BiSn3In12 (#123) | DFT (r2SCAN) | nearest neighbours (In–Bi): 3.16 Å | nearest neighbours (In–In): 3.16 Å | nearest neighbours (In–Sn): 3.16 Å
MnCs6Te4 (#186) | r2SCAN+rVV10 | energy of formation: -1.20 eV per atom
pyrochlore Nb2Ca2O7, CB electrons | HSE06+SOC | Seebeck coefficient at 300 K (doping 1e+18 per cm³): -505 μV/K | Seebeck coefficient at 300 K (doping 1e+19 per cm³): -309 μV/K | Seebeck coefficient at 300 K (doping 1e+20 per cm³): -136 μV/K | Seebeck coefficient at 300 K (doping 1e+21 per cm³): -51 μV/K
SrNi4O8 (R-3m) | DFT (r2SCAN) | energy of formation: -1.38 eV per atom
P63/mmc WS2 (0001) covered by I41/a SrMoO4 (101) | r2SCAN+rVV10 with HSE06 band edges | valence offset (film less substrate): -1.37 eV | conduction offset (film less substrate): 2.31 eV
PdH on AlSb(001) | r2SCAN with HSE06 band edges (remark: this method failed its lab check) | electron barrier: 1.11 eV | hole barrier: 0.46 eV
Cs3PS3 (#160), +1.5% uniaxial strain along [1-100] | DFT (r2SCAN) | lowest optical phonon at the zone centre (negative if imaginary): 38.95 cm⁻¹ | mean electronic relative permittivity: 3.659 | long-wavelength refractive index (mean over directions): 1.913
Ba(N3)2 (P21/m), interstitial H, in the growth that favours it most | r2SCAN with HSE06 band edges | formation energy with Fermi level at valence band top (charge +1): -0.52 eV | formation energy with Fermi level at valence band top (charge 0): 1.62 eV | formation energy with Fermi level at valence band top (charge -1): 5.00 eV